Formula; Space group; Method; ε′(633 nm); Imaginary part of the dielectric constant at a wavelength of 633 nm
Pt2CaGe2; P4/nmm; r2SCAN; -11; 13
PtRhFeW; I-4m2; r2SCAN; 9.6; 34
Zr2Ir4GaSi3; P-4m2; r2SCAN; 8.4; 15
HfScB4; P6/mmm; r2SCAN; 9.9; 9.3
LaAu3Ga7; R-3c; r2SCAN; -7.3; 34
Sr2MgSn6; P-3m1; r2SCAN; -4.1; 21
Ni8Si2P; Immm; r2SCAN; -6.3; 19
MgHfB4; Immm; r2SCAN; 3.6; 14